Computed values

ZnGa2GeN4 (No. 121) by r²SCAN (remark: signs depend on the cell's orientation) → electro-optical coefficient r63 0.12 pm/V, electro-optical coefficient r41 0.12 pm/V
GaGeAsS (No. 156) by r2SCAN and r2SCAN+rVV10 (remark: signs depend on the cell's orientation) → electro-optical coefficient r33 -1.62 pm/V, electro-optical coefficient r51 -1.11 pm/V, electro-optical coefficient r13 -0.56 pm/V, electro-optical coefficient r22 -0.54 pm/V
Ga2Se2S (Cc) by r²SCAN (remark: signs depend on the cell's orientation) → electro-optical coefficient r33 3.32 pm/V, electro-optical coefficient r13 -3.07 pm/V, electro-optical coefficient r51 -1.82 pm/V, electro-optical coefficient r42 -1.80 pm/V, electro-optical coefficient r11 1.56 pm/V, electro-optical coefficient r53 0.97 pm/V
SrAg2SiSe4 (I222) by r2SCAN and r2SCAN+rVV10 (remark: signs depend on the cell's orientation) → electro-optical coefficient r52 2.39 pm/V, electro-optical coefficient r41 1.85 pm/V, electro-optical coefficient r63 1.36 pm/V
Y3MgAlS7 (P63) by r²SCAN (remark: signs depend on the cell's orientation) → electro-optical coefficient r33 1.80 pm/V, electro-optical coefficient r13 -1.23 pm/V, electro-optical coefficient r51 -0.56 pm/V, electro-optical coefficient r41 0.00 pm/V
AgBS2 (P21) by r²SCAN (remark: signs depend on the cell's orientation) → electro-optical coefficient r43 -5.48 pm/V, electro-optical coefficient r32 -5.21 pm/V, electro-optical coefficient r22 1.62 pm/V, electro-optical coefficient r12 1.42 pm/V, electro-optical coefficient r63 1.32 pm/V, electro-optical coefficient r61 0.81 pm/V
InSe3 (No. 1) by r2SCAN and r2SCAN+rVV10 (remark: signs depend on the cell's orientation) → electro-optical coefficient r33 2.22 pm/V, electro-optical coefficient r43 -1.84 pm/V, electro-optical coefficient r13 -1.77 pm/V, electro-optical coefficient r51 -1.77 pm/V, electro-optical coefficient r63 1.74 pm/V, electro-optical coefficient r62 -1.39 pm/V
BaGaON (No. 29) by r²SCAN (remark: signs depend on the cell's orientation) → electro-optical coefficient r33 2.76 pm/V, electro-optical coefficient r42 -2.18 pm/V, electro-optical coefficient r13 -1.03 pm/V, electro-optical coefficient r23 -0.53 pm/V, electro-optical coefficient r51 -0.47 pm/V
Zn2TeSe (R3m) by r2SCAN and r2SCAN+rVV10 (remark: signs depend on the cell's orientation) → electro-optical coefficient r33 -3.75 pm/V, electro-optical coefficient r22 2.34 pm/V, electro-optical coefficient r13 1.54 pm/V, electro-optical coefficient r51 1.51 pm/V
ZnGaAlTeSe3 (No. 1) by r2SCAN and r2SCAN+rVV10 (remark: signs depend on the cell's orientation) → electro-optical coefficient r51 0.52 pm/V, electro-optical coefficient r42 -0.51 pm/V, electro-optical coefficient r31 -0.49 pm/V, electro-optical coefficient r22 -0.32 pm/V, electro-optical coefficient r62 -0.18 pm/V, electro-optical coefficient r21 -0.16 pm/V
Ba5P2OS (No. 36) by r2SCAN and r2SCAN+rVV10 (remark: signs depend on the cell's orientation) → electro-optical coefficient r13 5.57 pm/V, electro-optical coefficient r51 4.86 pm/V, electro-optical coefficient r42 -1.69 pm/V, electro-optical coefficient r33 0.82 pm/V, electro-optical coefficient r23 -0.78 pm/V
Sm3AgSiS7 (P63) by r²SCAN (remark: signs depend on the cell's orientation) → electro-optical coefficient r33 1.26 pm/V, electro-optical coefficient r13 -0.35 pm/V, electro-optical coefficient r41 0.13 pm/V, electro-optical coefficient r51 0.13 pm/V
chalcopyrite AgGaS2 (I-42d) by r²SCAN (remark: signs depend on the cell's orientation) → electro-optical coefficient r41 -2.97 pm/V, electro-optical coefficient r63 -2.91 pm/V
LaHfO2N (No. 24) by r²SCAN (remark: signs depend on the cell's orientation) → electro-optical coefficient r52 5.10 pm/V, electro-optical coefficient r63 4.25 pm/V, electro-optical coefficient r41 2.03 pm/V
LiNbO3-type ZnTiO3 (R3c) by r²SCAN (remark: signs depend on the cell's orientation) → electro-optical coefficient r33 24.3 pm/V, electro-optical coefficient r51 6.13 pm/V, electro-optical coefficient r13 5.62 pm/V, electro-optical coefficient r22 0.24 pm/V
TeOF2 (P21) by r2SCAN and r2SCAN+rVV10 (remark: signs depend on the cell's orientation) → electro-optical coefficient r41 -0.81 pm/V, electro-optical coefficient r61 0.18 pm/V
half-Heusler NbRuSb by r²SCAN (remark: signs depend on the cell's orientation) → electro-optical coefficient r41 -1.98 pm/V
W3Se4S2 (No. 187) by r2SCAN and r2SCAN+rVV10 (remark: signs depend on the cell's orientation) → electro-optical coefficient r22 0.08 pm/V
CaLaAsS (No. 160) by r2SCAN and r2SCAN+rVV10 (remark: signs depend on the cell's orientation) → electro-optical coefficient r33 -4.60 pm/V, electro-optical coefficient r13 -2.28 pm/V, electro-optical coefficient r22 -0.84 pm/V, electro-optical coefficient r51 -0.38 pm/V
Ge2Se3S (No. 8) by r2SCAN and r2SCAN+rVV10 (remark: signs depend on the cell's orientation) → electro-optical coefficient r53 0.07 pm/V, electro-optical coefficient r21 -0.07 pm/V, electro-optical coefficient r13 -0.03 pm/V, electro-optical coefficient r62 -0.01 pm/V
Rb3VO(CO3)(O2)2 (Cm) by r²SCAN (remark: signs depend on the cell's orientation) → electro-optical coefficient r51 -3.05 pm/V, electro-optical coefficient r13 -2.14 pm/V, electro-optical coefficient r11 -1.89 pm/V, electro-optical coefficient r33 -1.88 pm/V, electro-optical coefficient r31 -1.83 pm/V, electro-optical coefficient r42 -1.56 pm/V
CdAl4Sb4S (No. 160) by r2SCAN and r2SCAN+rVV10 (remark: signs depend on the cell's orientation) → electro-optical coefficient r33 1.70 pm/V, electro-optical coefficient r22 -1.62 pm/V, electro-optical coefficient r13 -1.48 pm/V, electro-optical coefficient r51 -1.48 pm/V
Sb2O2(SO4) (No. 18) by r2SCAN and r2SCAN+rVV10 (remark: signs depend on the cell's orientation) → electro-optical coefficient r41 -3.66 pm/V, electro-optical coefficient r52 -3.36 pm/V, electro-optical coefficient r63 -0.94 pm/V
BaMo2TeO9 (No. 4) by r²SCAN (remark: signs depend on the cell's orientation) → electro-optical coefficient r12 6.46 pm/V, electro-optical coefficient r32 6.00 pm/V, electro-optical coefficient r22 5.27 pm/V, electro-optical coefficient r61 4.75 pm/V, electro-optical coefficient r52 -2.74 pm/V, electro-optical coefficient r43 1.92 pm/V